First-principles data

| Compound | Symmetry | Case | Functional | Result | experiment |
|---|---|---|---|---|---|
| Zn2Ho | Imma, #74 | (011) facet | r2SCAN | H adsorption energy (r2SCAN) -0.68 eV; S adsorption energy (r2SCAN) -2.901 eV; r2SCAN-calculated ΔΔE_ads(H − S) 2.22 eV | - |
| chalcopyrite copper indium telluride | - | - | PBEsol | lowest zone-center optical phonon frequency (negative if imaginary) 48.09 1/cm; lattice thermal conductivity (κ_xx + κ_yy + κ_zz)/3 at 300 K 8.403 W/mK; lattice thermal conductivity perpendicular to the c axis at 300 K 8.517 W/mK; c-axis lattice thermal conductivity at 300 K 8.177 W/mK; mean κ_lat of the monoisotopic crystal at T = 300 K 8.530 W/mK | thermal conductivity = 4.9 W/(m K) (chalcopyrite, 300 K) |
| Ni12CrHf3 | P4/mmm, #123 | - | r2SCAN | m(Cr) 2.68 μB | - |
| CuLa8Ge5 | I-4, #82 | - | r2SCAN | g(E_F) 0.68 per eV per atom | - |
| Mo3Te4 (10-11)/LaB6 (111) | - | - | r2SCAN+rVV10 | W_sep 0.685 J/m²; minimum interfacial distance 2.38 angstrom; contact potential difference 1.11 eV | - |
| Nb2B3 | Cmcm, #63 | - | r2SCAN | calculated density 7.18 g/cm3; formation energy ΔE_cp relative to the most competing phases -7 meV/atom; crystal binding energy relative to isolated atoms 7.08 eV/atom; density of states at the Fermi energy 0.27 per eV per atom | - |
| CrMnLaSr3O8 | Amm2, #38 | - | r2SCAN+U | C44 77.9 GPa; C55 77.9 GPa; C66 103 GPa | - |
| BiNaRbKF6 | F-43m, #216 | in the unit cell of KRbNaInF6 | HSE06 | calculated band gap E_g 6.4 eV | - |